DFT results

crystal & symmetry & theory & result \\
\hline
SrGaSn2 & C2/c & r²SCAN & unscreened intraband plasma energy 3.52 eV; minimum unscreened plasma energy over polarizations 3.13 eV; lowest volume plasmon energy Ep 12.44 eV; plasmonic quality factor −ε1/ε2 at 633 nm 0.09; solar absorptance of an opaque sample 39 %; T_vis of a 10 nm film 17 % \\
CuNb5 & #65 & r²SCAN & unscreened intraband plasma energy 5.28 eV; minimum unscreened plasma energy over polarizations 4.92 eV; lowest volume plasmon energy Ep 14.32 eV; plasmonic quality factor −ε1/ε2 at 633 nm 0.41; solar absorptance of an opaque sample 32 %; T_vis of a 10 nm film 17 % \\
Pd6IrMn & #225 & r²SCAN & unscreened intraband plasma energy 5.20 eV; minimum unscreened plasma energy over polarizations 5.04 eV; lowest volume plasmon energy Ep 21.10 eV; plasmonic quality factor −ε1/ε2 at 633 nm 0.88; solar absorptance of an opaque sample 25 %; T_vis of a 10 nm film 26 % \\
Ga2RuSc & #225 & r²SCAN & unscreened intraband plasma energy 5.12 eV; lowest volume plasmon energy Ep 18.14 eV; solar absorptance of an opaque sample 48 %; T_vis of a 10 nm film 26 %; mean interband ε″ (800–2500 nm) 17 \\